Computed values

With r2SCAN+U, we obtain for potassium tungsten chloride (KW3Cl9) (P-31m) a cell volume V of 674.2 Å³ and a number of atoms in the cell of 26. Calculations on lutetium scandium aluminum nitride (Lu3Sc3Al2N) (Fmm2) with HSE yield a cell volume V (36 atoms) of 758.2 Å³. Calculations on LaIrSi2P (I4mm) with r2SCAN+rVV10 yield a cell volume V (Z = 2) of 177.7 Å³ and a volume per atom of 17.77 Å³. Calculations on sodium indium gallium iodide (NaIn2GaI4) (P2/m) with GGA-PBEsol yield a cell volume V (8 atoms) of 290.3 Å³. Calculations on magnesium hafnium oxide (MgHfO3) (R-3) with r2SCAN0 yield a cell volume V (hexagonal axes, 30 atoms) of 339.6 Å³ and a volume per atom of 11.32 Å³. Calculations on intermetallic ZrFeCoSn (F-43m) with r²SCAN yield a cell volume V (16 atoms) of 249.8 Å³ and a volume per atom of 15.61 Å³. With r²SCAN, we obtain for silver chromium tantalum sulfide (Ag2Cr3TaS8) (Pmna) a cell volume V (28 atoms) of 540.1 Å³. Calculations on calcium zirconium vanadium oxide (CaZrV2O8) (I-4m2) with r2SCAN+rVV10 yield a cell volume V of 299.3 Å³ and a number of formula units Z of 2.